DFT results

Formula  Space group  Method  Remark  Result
In3Al2GaP3As3  Cm  DFT-PBEsol  -  unit cell volume (24 atoms) 577.8 Å³
TaPO  P21/c  MACE-MPA-0 (machine-learned potential)  doubtful: it relaxed to a cell whose proportions differ from the given one's by over 8%  volume of the conventional unit cell 172.7 Å³; number of formula units Z 4; volume per atom 14.40 Å³
PdPt₃Ge₂Si₂  Pm  PET-OMat-S (machine-learned potential)  -  cell volume V (Z = 2) 256.5 Å³
CoAgSb₆  R3̄  DFT-r2SCAN  -  cell volume V (hexagonal axes, Z = 3) 593.8 Å³
Y₃Ta₂N₅O₂  I4/mmm  DFT-r2SCAN  -  volume of the unit cell (24 atoms) 319.1 Å³; volume per atom 13.29 Å³
Sr₂SnS₃  C2/c  DFT-PBEsol  -  unit cell volume (Z = 4) 623.2 Å³
MgZnSiO₄  Pnma  DFT-r2SCAN  -  conventional cell volume 292.3 Å³; number of formula units Z 4
BaCd₂  Fd3̄m  DFT-PBEsol  -  unit cell volume (24 atoms) 692.5 Å³
PdPt₃Cu₄  Im3̄m  PET-OMAD-S (machine-learned potential)  -  volume of the conventional unit cell (Z = 2) 209.8 Å³
Y₂Sc₆SbAs₇  Imm2  SevenNet-l3i5 (machine-learned potential)  -  unit cell volume 717.1 Å³; number of atoms in the cell 32; volume per atom 22.41 Å³
Cs₄InNbBr₁₂  R3̄m  DFT-PBE  -  cell volume V (hexagonal axes, 54 atoms) 2174 Å³
In₈Al  I4/mmm  DFT-r2SCAN  -  unit-cell volume 455.2 Å³; number of atoms in the cell 18
Hf₂ZrSn₃N₈  C2/m  DFT-PBE  -  unit cell volume (Z = 2) 384.4 Å³
B2 RuZr  -  TM  -  conventional cell volume (2 atoms) 34.32 Å³
Mg₃PdZn  C2/m  DFT-r2SCAN  -  volume of the unit cell 349.6 Å³; number of formula units Z 4
CaCO₃  R3m  DFT-r2SCAN  -  volume of the conventional unit cell (hexagonal axes) 169.9 Å³; number of formula units Z 3
Ti₃MoC₄  R3̄m  DFT-PBEsol  -  cell volume (hexagonal axes) 238.4 Å³; number of atoms in the cell 24; volume per atom 9.932 Å³
ScMg₂Si₂  P4/mmm  DFT-r2SCAN  -  unit cell volume 95.10 Å³; number of formula units Z 1
NiGaF₆  R3̄  DFT-r2SCAN  -  conventional cell volume (hexagonal axes, 24 atoms) 272.9 Å³
CdIn2Se2Te2  C2  DFT (LDA)  -  unit-cell volume (Z = 2) 425.2 Å³
Ni₆InAs  P4/mmm  DFT-r2SCAN  -  unit cell volume (Z = 1) 94.80 Å³
Sr2Zr2N2S3  C2/m  DFT-r2SCAN  -  unit cell volume 387.0 Å³; number of atoms in the cell 18
Ta₁₄N₁₄H  P6̄  DFT-r2SCAN  -  volume of the conventional unit cell 312.3 Å³; number of formula units Z 1
CuPF₆  Fm3̄m  DFT (LDA)  -  volume of the conventional unit cell (Z = 4) 417.1 Å³